DFT results

[r2SCAN and HSE06] Li₂Cu₂TeO₆ in C2/m: electronic permittivity = 3.60, ionic permittivity = 7.94, refractive index = 1.90, birefringence = 0.378, reflectance below the gap = 0.096, electronic polarisability = 13.1 Å³ per formula unit
[HSE] Y₂ZrSb₃ in I4/mmm: density of states within about 0.4 eV of the Fermi level = 0.320 states/eV per atom
[r²SCAN] HfZr₂In in P4/mmm: electrons per atom (filled shells, In 5p) = 2.5, band centre from the Fermi level (filled shells, In 5p) = -2.46 eV
[r2SCAN+rVV10 with HSE06 band edges] rhombohedral RbTmO₂ (0001) with a cubic ZnTe (110) overlayer, coincidence cell 2 (remark: 4f levels left out): valence offset (film less substrate) = -1.29 eV, conduction offset (film less substrate) = -4.37 eV
[r2SCAN+rVV10] C₁₆H₂₈N₂O₄ in P1̄: energy above hull = 166 meV/atom, cohesive energy = 4.44 eV/atom, density = 1.30 g/cm³
[r²SCAN] Sc₅RuRh₄ in P4/mmm: plasma frequency = 4.23 eV, rms Fermi velocity = 6.34 ×10⁵ m/s, resistivity times mean free path = 19.1 ×10⁻¹⁶ Ω m², lowest plasma frequency = 4.13 eV, highest plasma frequency = 4.29 eV, resistivity times mean free path along best axis = 18.0 ×10⁻¹⁶ Ω m²
[r²SCAN] CoPt₈Cu₂ in C2/m: magnetisation = 0.25 T, spin polarisation at Fermi level = -15 %
[DD-RSH-CAM] CdZnGeSe4 in I-4, -2.4% uniaxial strain along [100]: calculated band gap = 2.13 eV
[r²SCAN] Ba₃Pb₅ in Cmcm: unscreened plasma energy of free electrons = 2.15 eV, least unscreened plasma energy over polarisations = 1.91 eV, lowest plasmon = 10.02 eV, sunlight absorbed by an opaque piece = 47 %, daylight through a 10 nm film = 22 %, width of hyperbolic range = 0.00 eV
[r²SCAN] TlNbO3 in R3m: calculated least direct gap = 1.90 eV
[r2SCAN+rVV10] orthorhombic V₃B₄ (001)/hexagonal InGaO₃ (112̄0) junction (remark: this method failed a lab check: work of separation): work of separation = 3.10 J/m²
[r²SCAN] MnFe8 in R-3, (12-32) surface: work function = 3.76 eV
[GGA-PBEsol] Pb₅Se₂Te₃ in R3̄m, (112̄0)-oriented surface, slab thickness = 8.9 Å: surface electron affinity = 3.90 eV
[r²SCAN] Ca2Pt2Si in C2/c: unscreened plasma energy of free electrons = 3.77 eV, least unscreened plasma energy over polarisations = 2.05 eV, lowest plasmon = 13.05 eV, sunlight absorbed by an opaque piece = 48 %, width of hyperbolic range = 0.00 eV
[r2SCAN+rVV10 with HSE06 band edges] BaLaAgSe₂S in Cmcm, S vacancy (V_S), growth conditions giving the lowest defect formation energy (remark: further charges may be stable): formation energy with Fermi level in mid gap = 2.54 eV
[r²SCAN] Hf₄AuC₂N in R3̄m: nearest neighbours (Hf–C) = 2.27 Å, nearest neighbours (Hf–N) = 2.31 Å, nearest neighbours (Hf–Au) = 2.92 Å
[r²SCAN] Pd₈AuSn₆ in R3̄: nearest neighbours (Pd–Sn) = 2.65 Å, nearest neighbours (Pd–Au) = 2.75 Å, nearest neighbours (Pd–Pd) = 2.84 Å
[r²SCAN] Dy₃Os in Pnma: interband ε2 (3 eV) = 16, interband ε2 (5 eV) = 6.5
[r²SCAN] Ag3O4 in P21/c, (010) surface, ending in O over Ag and O: work function = 6.16 eV
[GGA-PBEsol] CdSnAs₂ in P4̄m2: lowest optical phonon at the zone centre (negative if imaginary) = 42.34 cm⁻¹, mean lattice thermal conductivity at 300 K = 8.541 W/(m K), lattice thermal conductivity across the c axis at 300 K = 9.022 W/(m K), lattice thermal conductivity along the c axis at 300 K = 7.579 W/(m K), mean lattice thermal conductivity at 300 K with a single isotope of each element = 8.753 W/(m K) [lab value: CdSnAs2 (I-42d): thermal conductivity 4 W/(m K) (298 K); CdSnAs2 (chalcopyrite, I-42d): thermal conductivity 4 W/(m K) (300 K)]
[r2SCAN and HSE06] Li₂CuO₂ in C2/m: static dielectric constant = 7.6
[r²SCAN] La₃ScO₆ in Cmc2₁: strongest Raman line = 348 cm-1, strongest Raman line percent of area = 10, strongest Raman line efficiency = 59 ×10⁻⁹ per cm per sr, total Raman efficiency = 580 ×10⁻⁹ per cm per sr, mean electronic permittivity = 4.11
[RPBE] kotoite-type Mg₃(BO₃)₂: calculated band gap = 5.05 eV
[r2SCAN+U] CuNiP2O7 in C2, at 300 K: frequency below which heat is carried in 100 nm grains (50%) = 163 cm-1, frequency below which heat is carried in 100 nm grains (90%) = 386 cm-1